Calculated properties

| Crystal | Space group | Theory | Result | experiment |
|---|---|---|---|---|
| NaAl(CN2)2 | Pbcn | r2SCAN | E_above_hull 0.0 meV/atom; crystal binding energy relative to isolated atoms 5.50 eV per atom; mass per unit volume 2.48 g/cm^3 | - |
| Ag8TeBr6 | R-3 | r2SCAN+rVV10 | E_above_hull 42 meV/atom; crystal binding energy relative to isolated atoms 2.78 eV per atom; mass per unit volume 6.64 g/cm^3; formation energy with SOC -0.320 eV per atom | - |
| Sr2In2O5 | C2/m | r2SCAN | E_above_hull 87 meV/atom; crystal binding energy relative to isolated atoms 4.83 eV per atom; mass per unit volume 6.04 g/cm^3 | - |
| CaNi(AsO4)(OH) | P212121 | r2SCAN+U | E_above_hull 0.0 meV/atom; mass per unit volume 4.32 g/cm^3 | density = 4.27 g/cm³ (nickelaustinite) |
| NiTc2O8 | C2/m | r2SCAN+U+rVV10 | E_above_hull 142 meV/atom; mass per unit volume 3.91 g/cm^3 | - |
| MgAl2GeN4 | I-42m | r2SCAN | E_above_hull 38 meV/atom; crystal binding energy relative to isolated atoms 5.14 eV per atom; mass per unit volume 3.89 g/cm^3 | - |
| C16H11ClN2O4 | P-1 | r2SCAN+rVV10 | E_above_hull 347 meV/atom; crystal binding energy relative to isolated atoms 5.19 eV per atom; mass per unit volume 1.64 g/cm^3 | - |
| Cs3MnBr7 | P4/mbm | r2SCAN+U+rVV10 | E_above_hull 67 meV/atom; mass per unit volume 4.26 g/cm^3 | - |
| Ba2TiGe2O8 | P4bm | r2SCAN | E_above_hull 9 meV/atom; crystal binding energy relative to isolated atoms 5.71 eV per atom; mass per unit volume 4.80 g/cm^3 | density = 4.89 g/cm³ (fresnoite type, powder, X-ray) |
| Rb2CuZnF6 | I4/mmm | r2SCAN | E_above_hull 10 meV/atom; crystal binding energy relative to isolated atoms 3.80 eV per atom; mass per unit volume 4.86 g/cm^3 | - |
| Li2SrCdCl6 | C2/c | r2SCAN+rVV10 | E_above_hull 63 meV/atom; crystal binding energy relative to isolated atoms 3.53 eV per atom; mass per unit volume 2.85 g/cm^3 | - |
| ZnV3O8 | P1 | r2SCAN | E_above_hull 57 meV/atom; crystal binding energy relative to isolated atoms 5.54 eV per atom; mass per unit volume 4.18 g/cm^3 | - |
| CaYAgTe3 | C2/m | r2SCAN+rVV10 | E_above_hull 44 meV/atom; crystal binding energy relative to isolated atoms 4.19 eV per atom; mass per unit volume 5.73 g/cm^3; formation energy with SOC -1.311 eV per atom | - |
| K2Co2(SO4)3 | P212121 | r2SCAN+U | E_above_hull 0.0 meV/atom; mass per unit volume 3.27 g/cm^3 | - |
| LaNbVO6 | C2 | r2SCAN+U | E_above_hull 61 meV/atom; mass per unit volume 5.22 g/cm^3 | - |
| NaHgAlCl6 | C2 | r2SCAN+rVV10 | E_above_hull 60 meV/atom; crystal binding energy relative to isolated atoms 3.04 eV per atom; mass per unit volume 2.99 g/cm^3; formation energy with SOC -1.543 eV per atom | - |